First-principles data

- monoclinic ordered Ge₀.₂₅Si₀.₇₅ in P2/m, No. 10: DFT (r2SCAN) lowest Γ-point phonon frequency excluding acoustic modes (imaginary reported as negative) 85.61 cm⁻¹, average linear CTE at 300 K 3.851 ppm/°C, macroscopic Grüneisen parameter at 300 K 0.635, heat capacity at constant pressure (300 K) 20.64 J/(mol K), entropy at 298.15 K 21.22 J/(mol K)
- tetragonal CrFe₂Al in P4/mmm, No. 123: PBEsol+DMFT electronic heat capacity coefficient 16.156 mJ/(mol K²)
- Rh4Pt4In in I4/mmm: DFT (r2SCAN) energy above the convex hull 69 meV/atom, E_coh 5.34 eV atom⁻¹, total DOS at the Fermi energy 1.29 per eV per atom, bare Sommerfeld coefficient 27.45 mJ/(mol K²), density 16.07 g cm⁻³, formation energy with SOC -0.129 eV atom⁻¹
- trigonal Sc₂C in P3̄1m, No. 162: DFT (r2SCAN) energy above the convex hull 112 meV/atom, E_coh 5.69 eV atom⁻¹, total DOS at the Fermi energy 0.62 per eV per atom, bare Sommerfeld coefficient 4.35 mJ/(mol K²), density 3.36 g cm⁻³
- monoclinic TiTeH₂ in Cm, No. 8: PBEsol+DMFT electronic heat capacity coefficient 2.144 mJ/(mol K²)
- tetragonal NbIr₂ in I4₁/amd, No. 141, (001) facet, 12.0 Å film: PBEsol+DMFT electronic heat capacity coefficient 5.622 mJ/(mol K²)
- orthorhombic Ca₂Cu₃O₅ in Cmmm, No. 65: PBEsol+DMFT electronic heat capacity coefficient 10.92 mJ/(mol K²)
- hexagonal TiO in P6₃/mmc, No. 194: harmonic phonons (r2SCAN+U, with PBEsol+U's Born charges) largest imaginary phonon frequency (r2SCAN+U, reported as negative, 0 if none) 0 cm⁻¹, highest lattice vibrational frequency from r2SCAN with a Hubbard U correction 660 cm⁻¹, mean phonon wavenumber at the r²SCAN+U level 352 cm⁻¹, ratio of upper to lower edge of the lowest phonon band gap (r2SCAN+U, 1 if no gap) 1, phonon zero-point energy EZP from r2SCAN with a Hubbard U correction 65.5 meV/atom, vibrational entropy at 298 K (r2SCAN+U) 32.0 J/(mol K) [experimental value: TiO (α): standard entropy = 34.8 J/(mol K) (298.15 K)]
- hexagonal Mg₂Ni₃Sn in P6₃/mmc, No. 194: DFT (r2SCAN) energy above the convex hull 7 meV/atom, E_coh 3.66 eV atom⁻¹, total DOS at the Fermi energy 0.44 per eV per atom, bare Sommerfeld coefficient 6.18 mJ/(mol K²), density 6.40 g cm⁻³, formation energy with SOC -0.222 eV atom⁻¹
- Al3GaO6 in Cm: DFT-PBEsol average linear CTE at 300 K 4.556 ppm/°C, macroscopic Grüneisen parameter at 300 K 0.886, heat capacity at constant pressure (300 K) 169.0 J/(mol K), entropy at 298.15 K 135.0 J/(mol K)
- orthorhombic Sc₃Fe₂Si₃ in Cmcm, No. 63: DFT (r2SCAN) energy above the convex hull 4 meV/atom, E_coh 5.10 eV atom⁻¹, total DOS at the Fermi energy 0.35 per eV per atom, bare Sommerfeld coefficient 6.64 mJ/(mol K²), density 4.29 g cm⁻³
- monoclinic Ta₂Co₃Ni₂ in C2/m, No. 12: DFT (r2SCAN) energy above the convex hull 75 meV/atom, E_coh 5.77 eV atom⁻¹, total DOS at the Fermi energy 0.62 per eV per atom, bare Sommerfeld coefficient 10.22 mJ/(mol K²), density 12.49 g cm⁻³, formation energy with SOC -0.147 eV atom⁻¹